| Compound | Space group | Case | Method | Remark | Result |
|---|---|---|---|---|---|
| Co1 Gd1 Na1 O6 W1 | P2_1, no. 4 | - | r²SCAN+U | - | electrons per atom (filled shells, Gd 5d) 1.2; band centre from the valence band top (filled shells, Gd 5d) -3.46 eV; electrons per atom (filled shells, Gd 4f) 7.1; band centre from the valence band top (filled shells, Gd 4f) -2.92 eV; electrons per atom (filled shells, Co 3d) 7.1; band centre from the valence band top (filled shells, Co 3d) -2.53 eV |
| In3 O2 Y6 | I4/mmm, no. 139 | - | r2SCAN | - | resistivity rise at 300 K 0.36 % per K; resistivity at 77 K 13 μΩ cm; resistivity of 8nm wire along best of three axes at 300 K 74 μΩ cm; current weighted mean free path at 300 K 7.5 nm; Drude lifetime at 300 K 18 fs; electronic thermal conductivity by Wiedemann Franz at 300 K 9.7 W/(m K) |
| Co1 P1 Ti1 | Pnma, no. 62 | (001) surface, terminated by Ti over P | r2SCAN | - | surface energy 2.83 J/m² |
| F7 K2 Te1 | C2/c, no. 15 | - | HSE06 | - | sizes of the largest moments within atomic spheres (Te) 0.16 μB; sizes of the largest moments within atomic spheres (F) 0.13 μB |
| Pd1 Si3 Ta3 | C2/m, no. 12 | - | PBEsol | - | volume 15.1 Å³ per atom |
| I-42d CuPN2(110) on Pmn21 Cu2CdSiSe4(010) | - | - | r²SCAN+rVV10 | - | work of separation 0.660 J/m²; shortest distance across 1.95 Å; interface dipole 0.620 eV |
| Ti5 Zn4 Zr1 | P4/mmm, no. 123 | - | r2SCAN | - | field gradient Vzz (Zr) -3.23 ×10²¹ V/m²; field gradient's asymmetry (Zr) 0.00; quadrupole coupling size (Zr) 13.7 MHz; highest NQR line (Zr) 4.12 MHz |
| Ag1 Au1 Hf1 Zr1 | P4mm, no. 99 | - | r2SCAN | - | volume 19.6 Å³ per atom |
| Ga4 Hf1 Ni2 Sc1 | Amm2, no. 38 | - | r2SCAN | - | elastic constant (C44) 65.2 GPa; elastic constant (C55) 89.7 GPa; elastic constant (C66) 124 GPa |
| Li8 Nb7 O24 Ta1 | R3, no. 146 | fluorine incorporated on the oxygen sublattice (F_{O}), Wyckoff site 9b, x = 0.02, y = 0.67, z = 0.22, growth conditions minimizing the defect formation energy | r²SCAN with HSE06 band edges | further charges may be stable | formation energy with Fermi level at valence band top (charge +1) -3.34 eV |
| Al4 Ge1 Rh1 Sc1 | P4/mmm, no. 123 | - | PET-OMat-S (machine-learned potential) | - | volume 17.2 Å³ per atom |
| Cu1 Fe5 Ni6 | Cmmm, no. 65 | - | r2SCAN | - | mean Bader basin volume (Fe) 10.7 Å³; mean Bader basin volume (Ni) 11.7 Å³; mean Bader basin volume (Cu) 10.9 Å³ |
| Ag1 Cu1 Sb1 | F-43m, no. 216 | - | HSE06 | without LO-TO splitting | highest zone-center phonon frequency 172 cm⁻¹ |
| Cu1 Na1 O2 | Cmcm, no. 63 | temperature: 300 | Boltzmann equation in PET-MAD, on a structure that the potential relaxed and DFT didn't | - | share of the lattice thermal conductivity that is tunnelling between modes at 300 K by the Boltzmann equation in a learned potential 4.00 %; share of the heat-carrying phonons' scattering that is by four-phonon collisions at 300 K by the Boltzmann equation in a learned potential 16.0 %; free path beyond which half of the heat is carried at 300 K by the Boltzmann equation in a learned potential 9.8 nm; lattice thermal conductivity along a at 300 K by the Boltzmann equation in a learned potential 3.87 W/(m K); lattice thermal conductivity along b at 300 K by the Boltzmann equation in a learned potential 4.25 W/(m K); lattice thermal conductivity along c at 300 K by the Boltzmann equation in a learned potential 18.33 W/(m K) |
| orthorhombic GeSe | - | at T = 300 K | r²SCAN+rVV10 | - | median speed (heat carriers along the worst direction) 1.1 km/s; median lifetime (heat carriers along the worst direction) 21 ps |
| Ga5Al3Sb8 | Amm2 | neutral Ga vacancy (site 2 of 3), 32-atom cell, from the pure elements | PET-OMAD-S (machine-learned potential) | - | formation energy 2.13 eV |
| Ba3 Se9 Ta2 | P2_1/c, no. 14 | - | r²SCAN+rVV10 | - | hole mass (at 3° from the normal to the bc plane) 0.78 m_e; hole mass (along b) 1.5 m_e; hole mass (at 3° from c) 3.3 m_e |
| Cu1 Mg1 Sr6 | Amm2, no. 38 | - | r2SCAN | - | magnetisation 0.009 T |
| Li5TaO5 | C2/m | interstitial Li | r²SCAN with HSE06 band edges | further charges may be stable | transition level above valence band (+1/0) 4.62 eV; transition level below conduction band (+1/0) 0.75 eV |
| chalcopyrite ZnGeSb2 | I-42d, no. 122 | - | HSEsol | - | net magnetic moment 0.00 μB per atom |
| Pd8 Sn1 | I4/mmm, no. 139 | (110) surface, 17.6 Å thick film | LDA | - | density of states within about 0.2 eV of the Fermi level 1.156 states/eV per atom |
| Bi1 In3 Pt12 | P4/mmm, no. 123 | - | r2SCAN | - | volume 16.5 Å³ per atom |
| In2 Rh3 Zr1 | Cmmm, no. 65 | - | r2SCAN | - | colour CIELAB (L*) 73; colour CIELAB (a*) 1; colour CIELAB (b*) 1; colour CIELAB (C*) 1 |
| Al5 Co2 Ta1 | I4/mmm, no. 139 | - | r2SCAN | - | formation energy -0.45 eV per atom |